## Sm2Ir2Cu (space group Immm)
r²SCAN, quasi-harmonic to first order, at constant pressure, with the electrons' part, if any results
r2SCAN isobaric heat capacity at 300 K: 126.0 J/(mol K)

## Mo$_2$Co (space group No. 140)
PBEsol+DMFT results
electronic specific heat coefficient: 9.738 mJ/(mol K²)

## A-type Y2O3 (space group P-3m1)
r²SCAN results
vibrational entropy at 50 K: 6.0 J/(mol K)
vibrational entropy at 100 K: 25.5 J/(mol K)
vibrational entropy at 200 K: 69.0 J/(mol K)
vibrational entropy at 298 K: 105.5 J/(mol K)
vibrational entropy at 600 K: 183.0 J/(mol K)
vibrational entropy at 1000 K: 244.5 J/(mol K)
expt.: Y2O3 (Ia-3): standard entropy 99.08 J/(mol K) (298 K)

## Ba$_6$Mg$_5$Zn (space group No. 65)
r²SCAN results
energy above hull (E$_{hull}$): 37 meV per atom
cohesive energy (E$_{coh}$): 1.91 eV/atom
electronic density of states at the Fermi level N(E$_F$): 0.81 per eV per atom
band value of the electronic specific heat coefficient: 22.9 mJ/(mol K²)
mass density: 3.45 g/cm³